Compound & Symmetry & Functional & Hole Frohlich coupling & Mean longitudinal polar phonon [meV] \\
\hline
LiH$_{2}$PO$_{3}$ & Pna2$_{1}$, no. 33 & r2SCAN & 11.6 & 77 \\